Computed values

Formula; Space group; System; Functional; Result
Eu2BrClF2; P4mm; at 300 K; DFT-r2SCAN; "cubic anharmonic force as a percentage of the harmonic force at classical thermal displacements 19; percent 4-phonon contribution to τ⁻¹ of heat-carrying phonons 10; percentage of κ_lat carried by phonon coherences 5"
barium yttrium nickel oxide (BaY2NiO5); No. 71; temp. 300 K; r2SCAN+U; "cubic anharmonic force as a percentage of the harmonic force at classical thermal displacements 14; percent 4-phonon contribution to τ⁻¹ of heat-carrying phonons 12; percentage of κ_lat carried by phonon coherences 15"
barium lanthanum selenide (BaLa2Se4); No. 62; temp. 600 K; r2SCAN+rVV10; "cubic anharmonic force as a percentage of the harmonic force at classical thermal displacements 26; percent 4-phonon contribution to τ⁻¹ of heat-carrying phonons 15; percentage of κ_lat carried by phonon coherences 29"
BaSrAg2As2; P-3m1; at 300 K; r2SCAN+rVV10; "cubic anharmonic force as a percentage of the harmonic force at classical thermal displacements 21; percent 4-phonon contribution to τ⁻¹ of heat-carrying phonons 12; percentage of κ_lat carried by phonon coherences 4"
barium cobalt oxide (BaCoO2); No. 152; temp. 300 K; r2SCAN+U; "cubic anharmonic force as a percentage of the harmonic force at classical thermal displacements 21; percent 4-phonon contribution to τ⁻¹ of heat-carrying phonons 11; percentage of κ_lat carried by phonon coherences 11"
NaNiF3; Pnma; at 300 K; r2SCAN+U; "cubic anharmonic force as a percentage of the harmonic force at classical thermal displacements 24; percent 4-phonon contribution to τ⁻¹ of heat-carrying phonons 19; percentage of κ_lat carried by phonon coherences 18"
Ti2Ni2GaBi intermetallic; No. 122; temp. 300 K; DFT-r2SCAN; "cubic anharmonic force as a percentage of the harmonic force at classical thermal displacements 14; percent 4-phonon contribution to τ⁻¹ of heat-carrying phonons 2; percentage of κ_lat carried by phonon coherences 2"
trirutile Cr2TeO6; -; temp. 600 K; r2SCAN+U; "cubic anharmonic force as a percentage of the harmonic force at classical thermal displacements 18; percent 4-phonon contribution to τ⁻¹ of heat-carrying phonons 6; percentage of κ_lat carried by phonon coherences 3"
BaLaBiNiO6; No. 1; temp. 300 K; r2SCAN+U; "cubic anharmonic force as a percentage of the harmonic force at classical thermal displacements 17; percent 4-phonon contribution to τ⁻¹ of heat-carrying phonons 6; percentage of κ_lat carried by phonon coherences 10"
alpha-Co2SiO4; -; temp. 300 K; r2SCAN+U; "cubic anharmonic force as a percentage of the harmonic force at classical thermal displacements 14; percent 4-phonon contribution to τ⁻¹ of heat-carrying phonons 6; percentage of κ_lat carried by phonon coherences 8"
Cr3BO6; Pnma; at 300 K; r2SCAN+U; "cubic anharmonic force as a percentage of the harmonic force at classical thermal displacements 12; percent 4-phonon contribution to τ⁻¹ of heat-carrying phonons 2; percentage of κ_lat carried by phonon coherences 1"
monoclinic As2Se3; P21/c; at 300 K; r2SCAN+rVV10; "cubic anharmonic force as a percentage of the harmonic force at classical thermal displacements 17; percent 4-phonon contribution to τ⁻¹ of heat-carrying phonons 8; percentage of κ_lat carried by phonon coherences 4"
barium neodymium manganese oxide (Ba4NdMn3O12); No. 166; temp. 300 K; r2SCAN+U; "cubic anharmonic force as a percentage of the harmonic force at classical thermal displacements 16; percent 4-phonon contribution to τ⁻¹ of heat-carrying phonons 21; percentage of κ_lat carried by phonon coherences 32"
lithium barium rhenium nitride (LiBa2ReN4); No. 11; temp. 300 K; DFT-r2SCAN; "cubic anharmonic force as a percentage of the harmonic force at classical thermal displacements 15; percent 4-phonon contribution to τ⁻¹ of heat-carrying phonons 9; percentage of κ_lat carried by phonon coherences 5"
arsenopyrite-type RuSbTe; P21/c; at 600 K; DFT-r2SCAN; "cubic anharmonic force as a percentage of the harmonic force at classical thermal displacements 17; percent 4-phonon contribution to τ⁻¹ of heat-carrying phonons 6; percentage of κ_lat carried by phonon coherences 2"
aluminum vanadium molybdenum oxide (AlVMoO7); No. 62; temp. 300 K; DFT-r2SCAN; "cubic anharmonic force as a percentage of the harmonic force at classical thermal displacements 14; percent 4-phonon contribution to τ⁻¹ of heat-carrying phonons 24; percentage of κ_lat carried by phonon coherences 22"
Ti4GeSi7; I212121; at 300 K; DFT-r2SCAN; "cubic anharmonic force as a percentage of the harmonic force at classical thermal displacements 15; percent 4-phonon contribution to τ⁻¹ of heat-carrying phonons 5; percentage of κ_lat carried by phonon coherences 4"
SrCrP2O7; No. 14; temp. 600 K; r2SCAN+U; "cubic anharmonic force as a percentage of the harmonic force at classical thermal displacements 19; percent 4-phonon contribution to τ⁻¹ of heat-carrying phonons 14; percentage of κ_lat carried by phonon coherences 39"
Rb2CuVS4; Fddd; at 600 K; r2SCAN+rVV10; "cubic anharmonic force as a percentage of the harmonic force at classical thermal displacements 28; percent 4-phonon contribution to τ⁻¹ of heat-carrying phonons 23; percentage of κ_lat carried by phonon coherences 26"
chromium tin oxide (CrSnO4); No. 14; temp. 600 K; r2SCAN+U; "cubic anharmonic force as a percentage of the harmonic force at classical thermal displacements 19; percent 4-phonon contribution to τ⁻¹ of heat-carrying phonons 6; percentage of κ_lat carried by phonon coherences 8"
pyrophyllite dehydroxylate (Al2Si4O11); -; temp. 300 K; r2SCAN+rVV10; cubic anharmonic force as a percentage of the harmonic force at classical thermal displacements 13
InAlSeS2; No. 36; temp. 600 K; r2SCAN+rVV10; "cubic anharmonic force as a percentage of the harmonic force at classical thermal displacements 25; percent 4-phonon contribution to τ⁻¹ of heat-carrying phonons 12; percentage of κ_lat carried by phonon coherences 6"
Ba2InSbO; No. 11; temp. 300 K; r2SCAN+rVV10; "cubic anharmonic force as a percentage of the harmonic force at classical thermal displacements 22; percent 4-phonon contribution to τ⁻¹ of heat-carrying phonons 7; percentage of κ_lat carried by phonon coherences 3"
calcium indium nitride (Ca3InN3); No. 63; temp. 300 K; DFT-r2SCAN; "cubic anharmonic force as a percentage of the harmonic force at classical thermal displacements 17; percent 4-phonon contribution to τ⁻¹ of heat-carrying phonons 7; percentage of κ_lat carried by phonon coherences 6"
clinopyroxene NaCrGe2O6; -; temp. 300 K; r2SCAN+U; "cubic anharmonic force as a percentage of the harmonic force at classical thermal displacements 15; percent 4-phonon contribution to τ⁻¹ of heat-carrying phonons 15; percentage of κ_lat carried by phonon coherences 12"
barium strontium copper oxide (BaSrCu2O4); No. 38; temp. 300 K; DFT-r2SCAN; "cubic anharmonic force as a percentage of the harmonic force at classical thermal displacements 19; percent 4-phonon contribution to τ⁻¹ of heat-carrying phonons 11; percentage of κ_lat carried by phonon coherences 7"
Ca4O3F2; No. 12; temp. 600 K; DFT-r2SCAN; "cubic anharmonic force as a percentage of the harmonic force at classical thermal displacements 24; percent 4-phonon contribution to τ⁻¹ of heat-carrying phonons 11; percentage of κ_lat carried by phonon coherences 14"
Zn2GaV3O8; R-3; at 300 K; r2SCAN+U; "cubic anharmonic force as a percentage of the harmonic force at classical thermal displacements 16; percent 4-phonon contribution to τ⁻¹ of heat-carrying phonons 3; percentage of κ_lat carried by phonon coherences 1"
Cd2Ge2As3P; No. 5; temp. 300 K; r2SCAN+rVV10; "cubic anharmonic force as a percentage of the harmonic force at classical thermal displacements 18; percent 4-phonon contribution to τ⁻¹ of heat-carrying phonons 13; percentage of κ_lat carried by phonon coherences 1"
yttrium manganese aluminum oxide (YMnAlO5); No. 55; temp. 600 K; r2SCAN+U; "cubic anharmonic force as a percentage of the harmonic force at classical thermal displacements 18; percent 4-phonon contribution to τ⁻¹ of heat-carrying phonons 5; percentage of κ_lat carried by phonon coherences 13"
barium lanthanum cobalt sulfide (BaLa2CoS5); No. 140; temp. 600 K; DFT-r2SCAN; "cubic anharmonic force as a percentage of the harmonic force at classical thermal displacements 26; percent 4-phonon contribution to τ⁻¹ of heat-carrying phonons 14; percentage of κ_lat carried by phonon coherences 31"
BiGeTe3; No. 12; temp. 300 K; r2SCAN+rVV10; "cubic anharmonic force as a percentage of the harmonic force at classical thermal displacements 24; percent 4-phonon contribution to τ⁻¹ of heat-carrying phonons 12; percentage of κ_lat carried by phonon coherences 12"